DFT results

r2SCAN meta-GGA gives ScPo (scandium polonide) in #166 a volume of the conventional unit cell (hexagonal axes) of 504.0 Å³ and a number of atoms in the cell of 18.

r2SCAN meta-GGA gives HgIr2O6 in #12 a volume of the conventional unit cell (18 atoms) of 229.0 Å³ and a volume per atom of 12.72 Å³.

DFT-LDA gives RbPF6 (rubidium hexafluorophosphate) in #148 a volume of the conventional unit cell (hexagonal axes, Z = 3) of 309.6 Å³ and a volume per atom of 12.90 Å³.

r2SCAN meta-GGA predicts that NaH3Si2O6 in Fdd2 has a volume of the conventional unit cell (192 atoms) of 2066 Å³ and a volume per atom of 10.76 Å³.

r2SCAN+SOC predicts that VMo3Cu4Al4 in I4mm has a volume of the conventional unit cell of 332.8 Å³ and a number of formula units Z of 2.

DFT (PBEsol) predicts that LiZnN in F-43m has a volume of the conventional unit cell of 114.7 Å³ and a number of atoms in the cell of 12.

r2SCAN meta-GGA gives OsIr in #51 a volume of the conventional unit cell of 56.40 Å³ and a number of atoms in the cell of 4.

PET-OMat-S+D3(BJ) (machine-learned potential) gives RbAgIn2Br8 in #2 a volume of the conventional unit cell (Z = 1) of 371.3 Å³.

r2SCAN meta-GGA gives NdNi4In in F-43m a volume of the conventional unit cell (24 atoms) of 355.2 Å³ and a volume per atom of 14.80 Å³.

DFT-LDA predicts that Ba3Si2 in #96 has a volume of the conventional unit cell of 627.3 Å³ and a number of formula units Z of 4.

PET-OMat-S (machine-learned potential) predicts that Pt5Cu2Al7 in Cmmm has a volume of the conventional unit cell of 401.8 Å³, a number of formula units Z of 2 and a volume per atom of 14.35 Å³.

HSE06+D3 predicts that Zr3Te2S4 in #164 has a volume of the conventional unit cell of 210.2 Å³, a number of formula units Z of 1 and a volume per atom of 23.36 Å³.